orthorhombic NiPTa (Pnma) was studied in DFT-r2SCAN, where its conventional cell volume equals 152.8 Å³ and its number of formula units Z equals 4.

Within DFT-PBEsol, tetragonal zirconium disulfide (P42/nmc) is found to have a conventional cell volume of 120.2 Å³ and a number of atoms in the cell of 6.

TiV2N (P4/nmm) was studied in DFT-HSE06, where its conventional cell volume (Z = 2) equals 91.42 Å³.

Within vdW-DF2, Nb8Au (I4/mmm) is found to have a conventional cell volume of 346.6 Å³ and a number of atoms in the cell of 18.

cubic Mg3O4Zn (Pm-3m) was studied in DFT-PBEsol, where its conventional cell volume equals 75.66 Å³, its number of formula units Z equals 1 and its volume per atom equals 9.458 Å³.

Within DFT-PBE, orthorhombic ordered PdPtCd4Mg0.5Zn1.5 (Fmm2) is found to have a conventional cell volume (64 atoms) of 1159 Å³.

tetragonal AgRh2Sc3 (P4/mmm) was studied in DFT-r2SCAN, where its conventional cell volume (6 atoms) equals 106.2 Å³.

tetragonal Au2Sc (I4/mmm) was studied in rVV10, where its conventional cell volume equals 114.7 Å³ and its number of atoms in the cell equals 6.

Within DFT-PBE, ZnMnTe2 (R3m) (remark: not the ground state) is found to have a conventional cell volume (hexagonal axes) of 369.7 Å³ and a number of formula units Z of 3.

tetragonal GeIn4SSb2 (I-42m) was studied in DFT (LDA), where its conventional cell volume equals 475.5 Å³, its number of formula units Z equals 2 and its volume per atom equals 29.72 Å³.

stolzite (lead tungstate) was studied in DFT-PBEsol, where its conventional cell volume equals 355.6 Å³ and its number of atoms in the cell equals 24.

LaPdSb2 (P4/nmm) was studied in PET-OMat-S (machine-learned potential), where its conventional cell volume equals 208.0 Å³ and its number of formula units Z equals 2.

monoclinic CsLiRbSb (P21/m) was studied in PET-MAD-S 1.6+D3(BJ) (machine-learned potential), where its conventional cell volume (8 atoms) equals 319.0 Å³.

LaAg3SnO5 (P21) was studied in r²SCAN+rVV10, where its conventional cell volume equals 314.8 Å³ and its number of formula units Z equals 2.

Within DFT-r2SCAN, monoclinic Mo3NbTa2 (C2/m) is found to have a conventional cell volume (Z = 2) of 200.9 Å³.

PdAuSn8 (C222) was studied in vdW-DF-C09, where its conventional cell volume equals 495.9 Å³ and its number of atoms in the cell equals 20.

Within DFT-r2SCAN, Ta8MoGa2Sn (P-3m1) is found to have a conventional cell volume of 209.4 Å³ and a number of atoms in the cell of 12.

orthorhombic scandium niobate (Cmmm) was studied in DFT-PBE, where its conventional cell volume (Z = 2) equals 145.6 Å³.

trigonal N2TiW (P3m1) was studied in SevenNet-l3i5 (machine-learned potential), where its conventional cell volume (4 atoms) equals 48.20 Å³ and its volume per atom equals 12.05 Å³.

trigonal Al2Fe7 (P-3m1) was studied in MEAM (force field), where its conventional cell volume equals 107.7 Å³ and its number of atoms in the cell equals 9.

Within r²SCAN+rVV10, KHfPS5 (C2/m) is found to have a conventional cell volume of 821.1 Å³ and a number of atoms in the cell of 32.

Within RPBE, orthorhombic CuNi (Pmma) is found to have a conventional cell volume of 47.08 Å³ and a number of atoms in the cell of 4.

Within PET-OMat-S (machine-learned potential), rhombohedral Ni3Pt (R-3m) is found to have a conventional cell volume (hexagonal axes, 12 atoms) of 147.6 Å³ and a volume per atom of 12.30 Å³.

SrPdGe3 (I4mm) was studied in PET-OMat-S (machine-learned potential), where its conventional cell volume equals 212.7 Å³ and its number of atoms in the cell equals 10.

tetragonal MnSnZn (P4/nmm) was studied in DFT-HSE06 (remark: not the ground state), where its conventional cell volume (Z = 2) equals 117.5 Å³.

TaNbCN (P3m1) was studied in MACE-MPA-0 (machine-learned potential), where its conventional cell volume equals 44.72 Å³, its number of formula units Z equals 1 and its volume per atom equals 11.18 Å³.

orthorhombic barium metasilicate (P212121) was studied in rigid-ion Morse (force field), where its conventional cell volume (Z = 4) equals 329.2 Å³ and its volume per atom equals 16.46 Å³.

orthorhombic aluminum tetraoxycarbide (Cmc21) was studied in DFT-r2SCAN, where its conventional cell volume equals 446.4 Å³ and its number of atoms in the cell equals 36.

Within DFT-r2SCAN, rhombohedral AgLi3Nb2O4 (R-3m) is found to have a conventional cell volume (hexagonal axes) of 328.8 Å³ and a number of formula units Z of 3.

Within r²SCAN+rVV10, monoclinic CaLaO4 (Cm) is found to have a conventional cell volume (Z = 2) of 181.3 Å³ and a volume per atom of 15.11 Å³.

monoclinic CoF7NiSc (C2/m) was studied in r²SCAN+U, where its conventional cell volume equals 529.6 Å³ and its number of formula units Z equals 4.

Within rVV10, monoclinic Hf2Se10Zr3 (C2/m) is found to have a conventional cell volume of 778.5 Å³, a number of formula units Z of 2 and a volume per atom of 25.95 Å³.